With r2SCAN, we obtain for SnCoLa (space group C2/m, #12) a net moment per formula unit of 0.00 μB.